Crystal & Space group & Method & Result \\
\hline
orthorhombic Zr$_{3}$Ru & Immm, #71 & DFT-r2SCAN & single-crystal elastic constant C11 214 GPa; single-crystal elastic constant C12 65.4 GPa; single-crystal elastic constant C13 85.1 GPa; single-crystal elastic constant C22 206 GPa; single-crystal elastic constant C23 75.7 GPa; single-crystal elastic constant C33 198 GPa \\
orthorhombic BaRhAl$_{4}$ & Pmma, #51 & DFT-r2SCAN & single-crystal elastic constant C44 40.9 GPa; single-crystal elastic constant C55 28.9 GPa; single-crystal elastic constant C66 66.0 GPa \\
monoclinic LiTaSiO$_{5}$ & P2$_{1}$/c, #14 & DFT-r2SCAN & single-crystal elastic constant C11 278 GPa; single-crystal elastic constant C12 85.6 GPa; single-crystal elastic constant C13 123 GPa; single-crystal elastic constant C22 196 GPa; single-crystal elastic constant C23 71.4 GPa; single-crystal elastic constant C33 215 GPa \\
tetragonal La$_{2}$Ni$_{3}$PdP$_{4}$ & P-4m2, #115 & DFT-r2SCAN & single-crystal elastic constant C11 213 GPa; single-crystal elastic constant C12 98.0 GPa; single-crystal elastic constant C13 96.7 GPa; single-crystal elastic constant C33 225 GPa; single-crystal elastic constant C44 87.4 GPa; single-crystal elastic constant C66 54.6 GPa \\
monoclinic Ba(VO)$_{2}$(PO$_{4}$)$_{2}$ & P2$_{1}$/c, #14 & r2SCAN+U & single-crystal elastic constant C44 46.5 GPa; single-crystal elastic constant C55 35.3 GPa; single-crystal elastic constant C66 24.7 GPa; single-crystal elastic constant C15 -5.1 GPa; single-crystal elastic constant C25 3.4 GPa; single-crystal elastic constant C35 -4.8 GPa \\
tetragonal ZrSnTe & P4/nmm, #129 & DFT-r2SCAN & single-crystal elastic constant C11 154 GPa; single-crystal elastic constant C12 65.4 GPa; single-crystal elastic constant C13 46.8 GPa; single-crystal elastic constant C33 169 GPa; single-crystal elastic constant C44 54.9 GPa; single-crystal elastic constant C66 80.9 GPa \\
orthorhombic ordered BaTe$_{0.25}$Se$_{0.5}$S$_{0.25}$ & Imma, #74 & r2SCAN+rVV10 & single-crystal elastic constant C11 67.9 GPa; single-crystal elastic constant C12 37.0 GPa; single-crystal elastic constant C13 13.0 GPa; single-crystal elastic constant C22 67.9 GPa; single-crystal elastic constant C23 12.8 GPa; single-crystal elastic constant C33 92.2 GPa \\
orthorhombic V$_{3}$GaC & Cmcm, #63 & DFT-r2SCAN & single-crystal elastic constant C11 296 GPa; single-crystal elastic constant C12 152 GPa; single-crystal elastic constant C13 165 GPa; single-crystal elastic constant C22 249 GPa; single-crystal elastic constant C23 117 GPa; single-crystal elastic constant C33 373 GPa \\
tetragonal Cu$_{2}$WSe$_{4}$ & P-42m, #111 & r2SCAN+rVV10 and r2SCAN & single-crystal elastic constant C11 95.0 GPa; single-crystal elastic constant C12 14.5 GPa; single-crystal elastic constant C13 9.1 GPa; single-crystal elastic constant C33 28.8 GPa; single-crystal elastic constant C44 9.1 GPa; single-crystal elastic constant C66 19.8 GPa \\
orthorhombic AgPSe$_{2}$ & P2$_{1}$2$_{1}$2$_{1}$, #19 & r2SCAN+rVV10 & single-crystal elastic constant C44 11.8 GPa; single-crystal elastic constant C55 9.6 GPa; single-crystal elastic constant C66 7.2 GPa \\
monoclinic C8H6BrNS2 & P2_1 & r2SCAN+rVV10 & single-crystal elastic constant C46 1.3 GPa \\
tetragonal SrNiSn$_{2}$Ge & I4mm, #107 & DFT-r2SCAN & single-crystal elastic constant C11 115 GPa; single-crystal elastic constant C12 46.2 GPa; single-crystal elastic constant C13 47.2 GPa; single-crystal elastic constant C33 121 GPa; single-crystal elastic constant C44 38.2 GPa; single-crystal elastic constant C66 38.3 GPa \\
Cs6K3AlSb4 & P63/mmc & r2SCAN+rVV10 & single-crystal elastic constant C11 29.7 GPa; single-crystal elastic constant C12 10.1 GPa; single-crystal elastic constant C13 9.0 GPa; single-crystal elastic constant C33 27.3 GPa; single-crystal elastic constant C44 7.9 GPa \\
orthorhombic CaIrAl & Pnma, #62 & DFT-r2SCAN & single-crystal elastic constant C44 58.4 GPa; single-crystal elastic constant C55 36.8 GPa; single-crystal elastic constant C66 35.6 GPa \\
beta-MnB$_{4}$O$_{7}$ & - & r2SCAN+U & single-crystal elastic constant C11 426 GPa; single-crystal elastic constant C12 158 GPa; single-crystal elastic constant C13 129 GPa; single-crystal elastic constant C22 353 GPa; single-crystal elastic constant C23 128 GPa; single-crystal elastic constant C33 396 GPa \\
triclinic CuC$_{10}$N$_{4}$H$_{4}$S$_{4}$Cl$_{2}$ & P-1, #2 & r2SCAN+rVV10 & single-crystal elastic constant C44 14.8 GPa; single-crystal elastic constant C55 10.7 GPa; single-crystal elastic constant C66 10.1 GPa; single-crystal elastic constant C14 -0.7 GPa; single-crystal elastic constant C15 1.4 GPa; single-crystal elastic constant C16 -1.2 GPa \\
rhombohedral Ca$_{2}$ZrSnO$_{6}$ & R3, #146 & DFT-r2SCAN & single-crystal elastic constant C15 -1.5 GPa \\
tetragonal LaCu$_{6}$P$_{2}$ & P4/mmm, #123 & DFT-r2SCAN & single-crystal elastic constant C11 213 GPa; single-crystal elastic constant C12 31.9 GPa; single-crystal elastic constant C13 100 GPa; single-crystal elastic constant C33 132 GPa; single-crystal elastic constant C44 52.9 GPa; single-crystal elastic constant C66 31.1 GPa \\
orthorhombic Mn$_{3}$GeO$_{4}$ & Pmn2$_{1}$, #31 & r2SCAN+U & single-crystal elastic constant C11 128 GPa; single-crystal elastic constant C12 63.7 GPa; single-crystal elastic constant C13 64.5 GPa; single-crystal elastic constant C22 124 GPa; single-crystal elastic constant C23 65.2 GPa; single-crystal elastic constant C33 128 GPa \\
hexagonal Ba$_{2}$AgZnSn$_{2}$ & P-6m2, #187 & DFT-r2SCAN & single-crystal elastic constant C11 80.8 GPa; single-crystal elastic constant C12 35.4 GPa; single-crystal elastic constant C13 19.8 GPa; single-crystal elastic constant C33 55.4 GPa; single-crystal elastic constant C44 23.0 GPa \\
orthorhombic Ti$_{2}$CuSi$_{4}$ & Cmcm, #63 & DFT-r2SCAN & single-crystal elastic constant C44 127 GPa; single-crystal elastic constant C55 139 GPa; single-crystal elastic constant C66 121 GPa \\
tetragonal VSn & I4/mmm, #139 & DFT-r2SCAN & single-crystal elastic constant C11 161 GPa; single-crystal elastic constant C12 48.3 GPa; single-crystal elastic constant C13 41.5 GPa; single-crystal elastic constant C33 206 GPa; single-crystal elastic constant C44 54.9 GPa; single-crystal elastic constant C66 59.1 GPa \\
rhombohedral Sc$_{4}$Rh$_{2}$PdZn & R-3m, #166 & DFT-r2SCAN & single-crystal elastic constant C11 184 GPa; single-crystal elastic constant C12 95.2 GPa; single-crystal elastic constant C13 90.6 GPa; single-crystal elastic constant C33 188 GPa; single-crystal elastic constant C44 44.3 GPa; single-crystal elastic constant C14 -3.9 GPa \\
triclinic MgTi$_{3}$V$_{5}$O$_{16}$ & P1, #1 & r2SCAN+U & single-crystal elastic constant C45 -0.8 GPa; single-crystal elastic constant C46 1.7 GPa; single-crystal elastic constant C56 -0.9 GPa \\